DFT results

strontium calcium zinc phosphide SrCaZnP₂ in Cmc2₁, no. 36; r2SCAN+SOC (remark: The undoped crystal's own electrons and holes change the coefficient by 10 μV/K or more up to 10¹⁸ per cm³ at 600 K and up to 10¹⁹ at 900 K, and the second set's often at heavier doping and lower temperature too. Those values hang on the gap, and on giving electrons and holes the same relaxation time. r2SCAN usually makes a gap too narrow. HSE06 gives these bands a gap of 0.99 eV); relaxation-time-normalized electrical conductivity of the undoped crystal at 300 K 2e-05 ×10¹⁸ per Ω m s; relaxation-time-normalized electrical conductivity of the undoped crystal at 600 K 0.017 ×10¹⁸ per Ω m s; relaxation-time-normalized electrical conductivity of the undoped crystal at 900 K 0.20 ×10¹⁸ per Ω m s
Cr₂NiO₂₄P₆V₃ in P1, no. 1; r2SCAN+U; μ_0M_s 0.028 T
CsC₄O₃N₂H₄I in P-1, no. 2; r²SCAN (remark: without LO-TO splitting); highest-frequency Γ mode without LO–TO splitting 3221 cm⁻¹
ScGaN2 in R-3m, on the lattice of InGaN2; PBEsol (remark: without LO-TO splitting); highest-frequency Γ mode without LO–TO splitting 585 cm⁻¹
barium ruthenium vanadium oxide BaRuV₂O₈ in C2/m, no. 12; r²SCAN; bulk modulus B 45.6 GPa
Cd₄S₃Se in I4/mmm, no. 139, under uniaxial strain of +2% in the [100] direction; r²SCAN; lowest Γ-point phonon frequency excluding acoustic modes (imaginary reported as negative) 38.94 cm⁻¹
orthorhombic Cu₂GeTe₃(010) on top of orthorhombic perovskite BaTiO₃(100); r2SCAN+rVV10 (remark: this method failed a lab check: work of separation); work of separation W_sep 0.43 J/m^2
RbCuO2 in Cmcm; r2SCAN+U; ΔE_f -1.12 eV atom⁻¹
O₆Si₂Ti in C2/c, no. 15; r²SCAN; highest phonon frequency ω_max 1197 cm⁻¹; highest LO phonon frequency at Γ 1197 cm⁻¹; average phonon frequency ⟨ω⟩ 515 cm⁻¹; θ_D (from mean phonon frequency) 989 K; largest gap in the phonon spectrum 0 cm⁻¹; zero-point energy 95.8 meV/atom
molybdenum tungsten oxide Mo₃WO₁₂ in Cm, no. 8, external pressure of 4 GPa; PBEsol; lowest Γ-point phonon frequency excluding acoustic modes (imaginary reported as negative) -85.80 cm⁻¹
monoclinic O₂Zr in P2₁/c, no. 14, substitutional Y on the Zr site (YZr), in the growth environment that most promotes this defect; r2SCAN with HSE06 band edges (remark: further charges may be stable); formation energy at the VBM for charge state -1 2.71 eV
potassium lanthanum telluride KLaTe₂ in R-3m, no. 166, substitutional Mg on the La site (MgLa); r2SCAN+rVV10 with HSE06 band edges; zero-phonon line for electron capture in charge state 0 1.65 eV; d_FC (electron capture, initial charge state 0) 0.74 eV; avg. phonon energy (e⁻ capture at q = 0) 14 meV; Huang–Rhys factor (lower bound) for electron capture in the 0 charge state 54.5; configuration-coordinate crossing-point barrier for electron capture by the 0 charge state 0.28 eV; free-to-bound emission peak (radiative electron capture, initial q = 0) 0.92 eV
cobalt silicide Co₅Si in Pmmn, no. 59; r²SCAN; calculated energy gap 0.00 eV
titanium vanadium sulfide Ti₃VS₆ in R-3, no. 148; r²SCAN; ΔE_f -1.56 eV atom⁻¹
Y₂Fe₇ intermetallic in R-3m, no. 166; r²SCAN (remark: metallic, and in good metals electrons carry most of the heat); ratio of bulk modulus to shear modulus 2.01; v_l 5.17 km s⁻¹; shear-wave speed c_s 2.83 km s⁻¹; average acoustic velocity 3.15 km s⁻¹; Debye temperature T_D 376 K; κ_L,min 0.97 W/m·K
InLi₂S₄Sb in P2/m, no. 10; r²SCAN; electron DOS effective mass 0.51 m₀; effective density of states for electrons at T = 300 K 9.2e+18 per cm³; ΔE to next CB 1.11 eV; effective mass of a hole (m*_h) 0.63 m₀; hole DOS effective mass 2.1 m₀; effective valence band density of states (300 K) 7.7e+19 per cm³
Ga4SiO8 in C2/m; r²SCAN; elastic stiffness C44 90.3 GPa; elastic stiffness C55 76.4 GPa; elastic stiffness C66 99.1 GPa; elastic stiffness C15 -28.6 GPa; elastic stiffness C25 -9.2 GPa; elastic stiffness C35 -15.5 GPa
gamma AlTi; vdW-DF-cx; Ti spin magnetic moment m_s 0.00 μB
Ta2Mo2O11 in R-3m; r²SCAN; r²SCAN bandgap excluding SOC 3.11 eV
hafnium sulfide HfS₃ in Cmcm, no. 63, substitutional As on the S site (AsS), 8g site at (0.2, 0.91, 0.25); DD-RSH-CAM; acceptor ionization energy (0/−) 1.43 eV; (0/−) acceptor level below the conduction band 0.67 eV
Fm-3m SrO(100) on R-3m CsICl2(12-32); r2SCAN+rVV10; work of separation W_sep 0.219 J/m^2; shortest film–substrate distance 3.16 angstrom; interface dipole -0.137 eV
NaCl-type OSr, O interstitial (Oᵢ); r2SCAN with HSE06 band edges; zero-phonon line energy E_ZPL for capture of a hole by the defect with charge -2 2.79 eV; Franck–Condon shift for hole capture at charge -2 1.34 eV; mean phonon energy of the q → q + 1 hole-capture transition with q = -2 36 meV; lower bound on the Huang–Rhys factor S for hole capture in charge state -2 37.3; classical activation energy for non-radiative capture of a hole by the defect with charge -2 0.39 eV; luminescence band maximum for radiative capture of a hole by the defect with charge -2 1.45 eV
lithium calcium platinum silicide LiCa₂Pt₄Si₃ in P-4m2, no. 115; r²SCAN; Ca-3d N(E_F) per eV per Ca atom 0.38; Pt-5d N(E_F) per eV per Pt atom 0.39; Si-3p N(E_F) per eV per Si atom 0.62
amorphous ZrO₂–HfO₂–La₂O₃ (46.1 mol% ZrO₂, 41.6 mol% HfO₂, 12.4 mol% La₂O₃); r2SCAN+rVV10 (remark: a learned potential made the glass); site-averaged Hf Born charge 4.90 e; site-averaged La Born charge 4.32 e; site-averaged O Born charge -2.54 e; site-averaged Zr Born charge 4.97 e
yttrium hafnium fluoride YHfF₇ in P2₁, no. 4; r²SCAN; bulk modulus B_0 54 GPa
NbVW₆ intermetallic in P4/mmm, no. 123; r²SCAN; per-atom electron population of the occupied Nb(4d) states 4.3; DOS-weighted average of E − E_F over occupied Nb 4d states -2.59 eV; per-atom electron population of the occupied V(3d) states 3.9; DOS-weighted average of E − E_F over occupied V 3d states -1.75 eV; per-atom electron population of the occupied W(5d) states 4.9; DOS-weighted average of E − E_F over occupied W 5d states -2.65 eV
SrNi₃Zn₉ intermetallic in C2/m, no. 12; r²SCAN; Sr-4d N(E_F) per eV per Sr atom 0.79; Ni-3d N(E_F) per eV per Ni atom 0.47; Zn-3d N(E_F) per eV per Zn atom 0.008
F-43m BAs(110) on P-4m2 Ga2AsP(100) [zincblende (110)]; r2SCAN+rVV10; work of separation W_sep 1.22 J/m^2; shortest film–substrate distance 2.03 angstrom; interface dipole 0.209 eV
RbTlTcCl6 in P-31c; r2SCAN+rVV10; avg. Bader vol. (Rb) 29.7 Å^3; avg. Bader vol. (Tl) 33.6 Å^3; avg. Bader vol. (Tc) 12.4 Å^3; avg. Bader vol. (Cl) 31.3 Å^3
CaCdCl₂H₂O₂ in P3m1, no. 156; r2SCAN+rVV10; electron effective mass 0.49 m₀
sodium calcium cobalt hydride NaCaCoH₆ in F-43m, no. 216, (110) facet, 4.9 Å thick film; HSE06; slab thickness between the outermost nuclei 4.348 angstrom; minimum nearest-neighbour distance 1.526 angstrom
tin indium oxide Sn₃InO in Pm-3m, no. 221, -1% equibiaxial strain in (001); HSE06; average volume per atom 22.7 Å3/atom